Compound, Space group, Functional, Result
tetragonal Cr₄MnV₃, P4/mmm, DFT (r2SCAN), V 3d PDOS at EF (states/eV/V atom) 0.83; Cr 3d PDOS at EF (states/eV/Cr atom) 0.42; Mn 3d PDOS at EF (states/eV/Mn atom) 0.14
IrZnGa2, Cmcm, DFT (r2SCAN), Ir 5d PDOS at EF (states/eV/Ir atom) 0.50; Zn 3d PDOS at EF (states/eV/Zn atom) 0.014; Ga 4s PDOS at EF (states/eV/Ga atom) 0.038; Ga 4p PDOS at EF (states/eV/Ga atom) 0.31
orthorhombic In₂Mg₃Sc₃, Amm2, DFT (r2SCAN), Sc 3d PDOS at EF (states/eV/Sc atom) 0.78; In 5s PDOS at EF (states/eV/In atom) 0.013; In 5p PDOS at EF (states/eV/In atom) 0.26
orthorhombic GeHfPd₂, Cmcm, DFT (r2SCAN), Pd 4d PDOS at EF (states/eV/Pd atom) 0.34; Hf 5d PDOS at EF (states/eV/Hf atom) 0.85; Ge 4s PDOS at EF (states/eV/Ge atom) 0.021; Ge 4p PDOS at EF (states/eV/Ge atom) 0.54
EuCo2Si2, I4/mmm, DFT (r2SCAN), Eu 5d PDOS at EF (states/eV/Eu atom) 0.35; Eu 4f PDOS at EF (states/eV/Eu atom) 1.53; Co 3d PDOS at EF (states/eV/Co atom) 0.47; Si 3p PDOS at EF (states/eV/Si atom) 0.19
SmCoC2, Cc, DFT (r2SCAN), Sm 5d PDOS at EF (states/eV/Sm atom) 0.14; Co 3d PDOS at EF (states/eV/Co atom) 0.35; C 2p PDOS at EF (states/eV/C atom) 0.060
monoclinic Na₃PaPu₂Se₆, C2/m, r2SCAN+rVV10, Pa 6d PDOS at EF (states/eV/Pa atom) 0.30; Pa 5f PDOS at EF (states/eV/Pa atom) 0.77; Pu 6d PDOS at EF (states/eV/Pu atom) 0.16; Pu 5f PDOS at EF (states/eV/Pu atom) 3.39; Se 4p PDOS at EF (states/eV/Se atom) 0.027
tetragonal Se₄Ta, P4/mcc, DFT (r2SCAN), Ta 5d PDOS at EF (states/eV/Ta atom) 0.43; Se 4p PDOS at EF (states/eV/Se atom) 0.17
orthorhombic platinum diselenide, Cmcm, DFT (r2SCAN), Pt 5d PDOS at EF (states/eV/Pt atom) 0.24; Se 4p PDOS at EF (states/eV/Se atom) 0.28
HfZrNiIr, F-43m, DFT (r2SCAN), Hf 5d PDOS at EF (states/eV/Hf atom) 0.70; Zr 4d PDOS at EF (states/eV/Zr atom) 0.85; Ni 3d PDOS at EF (states/eV/Ni atom) 0.67; Ir 5d PDOS at EF (states/eV/Ir atom) 0.49
Ca2Au3, Cmcm, DFT (r2SCAN), Ca 3d PDOS at EF (states/eV/Ca atom) 0.32; Au 5d PDOS at EF (states/eV/Au atom) 0.042
tetragonal BSiTa₄, P4/mcc, DFT (r2SCAN), Ta 5d PDOS at EF (states/eV/Ta atom) 0.44; Si 3p PDOS at EF (states/eV/Si atom) 0.052; B 2p PDOS at EF (states/eV/B atom) 0.066
tetragonal Au₄In₃, I4/mmm, DFT (r2SCAN), Au 5d PDOS at EF (states/eV/Au atom) 0.070; In 5s PDOS at EF (states/eV/In atom) 0.12; In 5p PDOS at EF (states/eV/In atom) 0.27
orthorhombic AgH₂LiPd₂, Cmmm, DFT (r2SCAN), Pd 4d PDOS at EF (states/eV/Pd atom) 0.12; Ag 4d PDOS at EF (states/eV/Ag atom) 0.035; H 1s PDOS at EF (states/eV/H atom) 0.057
rhombohedral CaNi₈Sc₃, R3m, DFT (r2SCAN), Ca 3d PDOS at EF (states/eV/Ca atom) 0.17; Sc 3d PDOS at EF (states/eV/Sc atom) 0.35; Ni 3d PDOS at EF (states/eV/Ni atom) 0.61
monoclinic CuIrLa₄, P2₁/m, DFT (r2SCAN), La 5d PDOS at EF (states/eV/La atom) 1.25; La 4f PDOS at EF (states/eV/La atom) 0.11; Ir 5d PDOS at EF (states/eV/Ir atom) 0.30; Cu 3d PDOS at EF (states/eV/Cu atom) 0.089
orthorhombic AgBa₂Mg, Cmcm, DFT (r2SCAN), Ba 5d PDOS at EF (states/eV/Ba atom) 1.42; Ag 4d PDOS at EF (states/eV/Ag atom) 0.040
tetragonal C₂Pa₂Rh, I4/mmm, DFT (r2SCAN), Pa 6d PDOS at EF (states/eV/Pa atom) 0.37; Pa 5f PDOS at EF (states/eV/Pa atom) 0.65; Rh 4d PDOS at EF (states/eV/Rh atom) 0.18; C 2p PDOS at EF (states/eV/C atom) 0.074
HfNiAl3, Pnma, DFT (r2SCAN), Hf 5d PDOS at EF (states/eV/Hf atom) 0.89; Ni 3d PDOS at EF (states/eV/Ni atom) 0.24; Al 3p PDOS at EF (states/eV/Al atom) 0.16
hexagonal Fe₃SiZr₂, P6₃/mmc, DFT (r2SCAN), Zr 4d PDOS at EF (states/eV/Zr atom) 0.48; Fe 3d PDOS at EF (states/eV/Fe atom) 0.37; Si 3p PDOS at EF (states/eV/Si atom) 0.18
hexagonal BaGa₄Sr, P6/mmm, DFT (r2SCAN), Ba 5d PDOS at EF (states/eV/Ba atom) 0.57; Sr 4d PDOS at EF (states/eV/Sr atom) 0.43; Ga 4s PDOS at EF (states/eV/Ga atom) 0.007; Ga 4p PDOS at EF (states/eV/Ga atom) 0.46
cubic Al₃CZr₃, Fd3̄m, DFT (r2SCAN), Zr 4d PDOS at EF (states/eV/Zr atom) 1.24; Al 3p PDOS at EF (states/eV/Al atom) 0.31; C 2p PDOS at EF (states/eV/C atom) 0.17
orthorhombic Fe₆SnV₅, Immm, DFT (r2SCAN), V 3d PDOS at EF (states/eV/V atom) 0.58; Fe 3d PDOS at EF (states/eV/Fe atom) 0.75; Sn 5s PDOS at EF (states/eV/Sn atom) 0.010; Sn 5p PDOS at EF (states/eV/Sn atom) 0.11
hexagonal InNY₃, P6₃/mmc, DFT (r2SCAN), Y 4d PDOS at EF (states/eV/Y atom) 0.46; In 5s PDOS at EF (states/eV/In atom) 0.002; In 5p PDOS at EF (states/eV/In atom) 0.031; N 2p PDOS at EF (states/eV/N atom) 0.051